Computed values

Calculations on AsOF (P21/c) with r²SCAN+rVV10 yield an electrons per atom (filled shells, F 2p) of 5.6 and a band centre from the valence band top (filled shells, F 2p) of -4.00 eV.
Calculations on Tl$_2$In$_3$I$_5$ (C2/m) with r²SCAN+rVV10 shifted to the HSE06 gap yield a computed onset above band gap of 0.07 eV, an onset of direct absorption at 10 per μm of 2.78 eV, a direct absorption at 589 nm of 2.1 per μm and an efficiency of an ideal solar cell 0.5 μm thick by direct absorption of 22.8 %.
Calculations on VWMo$_6$ (P4/mmm) with r2SCAN meta-GGA yield a bulk modulus of 270 GPa.
With r²SCAN+rVV10, we obtain for BaSrMgSbP (Cmc2$_1$) a field gradient Vzz (Sb) of -13.8 ×10²¹ V/m², a field gradient's asymmetry (Sb) of 0.43, a quadrupole coupling size (Sb) of 182 MHz, a highest NQR line (Sb) of 52.7 MHz, a field gradient Vzz (P) of -2.99 ×10²¹ V/m² and a field gradient's asymmetry (P) of 0.54.
Calculations on LiAgTcCl$_6$ (P$\bar{3}$1c) with r²SCAN shifted to the HSE06 gap yield a computed onset above band gap of 0.16 eV, an onset of direct absorption at 10 per μm of 2.92 eV, a direct absorption at 589 nm of 0.00 per μm and an efficiency of an ideal solar cell 0.5 μm thick by direct absorption of 7.7 %.
With r2SCAN meta-GGA, we obtain for Ni$_2$AuAl (P4/mmm) a plasma frequency of 5.40 eV, a rms Fermi velocity of 5.32 ×10⁵ m/s, a resistivity times mean free path of 9.51 ×10⁻¹⁶ Ω m², a lowest plasma frequency of 5.38 eV, a highest plasma frequency of 5.42 eV and a resistivity times mean free path along best axis of 9.35 ×10⁻¹⁶ Ω m².
Calculations on Sr$_3$InRhO$_6$ (R$\bar{3}$c) with r2SCAN meta-GGA yield a static dielectric constant of 12.7.
With vdW-DF3-opt2, we obtain for CsNO2 (Amm2) a lowest optical phonon at the zone centre (negative if imaginary) of 67.84 cm⁻¹.
With r²SCAN+SOC, we obtain for p-type transport in zinc sulfate (Pnma) a highest power factor over relaxation time (300 K) of 19 ×10¹⁰ W/(m K² s), a highest power factor over relaxation time (600 K) of 32 ×10¹⁰ W/(m K² s) and a highest power factor over relaxation time (900 K) of 36 ×10¹⁰ W/(m K² s).
With r²SCAN+SOC, we obtain for n-type carriers in Cu$_2$MgTiSe$_4$ (I$\bar{4}$2m) (remark: The undoped crystal's own electrons and holes change the coefficient by 10 μV/K or more up to 10¹⁹ per cm³ at 900 K, and the second set's often at heavier doping and lower temperature too. Those values hang on the gap, and on giving electrons and holes the same relaxation time. r2SCAN usually makes a gap too narrow. HSE06 gives these bands a gap of 1.71 eV) a Seebeck coefficient at 600 K (doping 1e+18 per cm³) of -645 μV/K, a Seebeck coefficient at 600 K (doping 1e+19 per cm³) of -453 μV/K, a Seebeck coefficient at 600 K (doping 1e+20 per cm³) of -265 μV/K and a Seebeck coefficient at 600 K (doping 1e+21 per cm³) of -114 μV/K.
Calculations on GdTa$_7$O$_{19}$ (P$\bar{6}$c2) with r2SCAN meta-GGA yield a formation energy of -3.20 eV/atom.
With r²SCAN+rVV10, we obtain for AuInSe$_2$ (I$\bar{4}$2m) (calculated at 300 K) a lattice thermal conductivity of 2.3 W/(m K), an isotopically pure lattice thermal conductivity of 2.3 W/(m K), a lattice thermal conductivity in 100 nm grains of 1.7 W/(m K), a lattice thermal diffusivity of 1.6 mm²/s, an isochoric heat capacity of 1.44 MJ/(m³ K) and a heat capacity weighted anharmonic linewidth percent of frequency of 2.6.
Calculations on Ag$_2$MgSiSe$_4$ (I$\bar{4}$2m) with r²SCAN+rVV10 and r²SCAN yield a largest shear thickness coupling k2 of 4.4 %, a largest clamped film e31f of 0.31 C/m² and a largest harvesting figure of 1.2 GPa.
With GLLB-SC, we obtain for rutile tin dioxide (-0.75% (100) biaxial strain) a hole mass (harmonic mean over directions) of 1.707 m_e.
With HSE06 hybrid DFT, we obtain for B$_9$C$_2$N$_9$ (R3m) a formation energy of -1.11 eV/atom.
With DFT (PBEsol), we obtain for MgCdHgSe$_3$ (P$\bar{4}$m2) a hole mass (harmonic mean over directions) of 0.174 m_e, a shear modulus (Hill average) of 14.78 GPa, a Young's modulus (Hill average) of 40.36 GPa, an elastic constant C11 of 75.93 GPa and an elastic constant C12 of 31.74 GPa.